formula & space group & theory & remark & ratio of maximum to minimum directional lattice thermal conductivity at 300 K from the Boltzmann transport equation with r2SCAN+U & minimum over directions of the lattice thermal conductivity κl at 300 K from Boltzmann transport using r2SCAN with a Hubbard U correction [W m⁻¹ K⁻¹] & isotropically averaged lattice contribution to the thermal conductivity at 300 K (DFT+U, r2SCAN functional) [W m⁻¹ K⁻¹] \\
\hline
ZrWO4 & I4_1/amd, No. 141 & Boltzmann equation in r2SCAN+U & without scattering by spins & 1.02 & 14.37 & 14.48 \\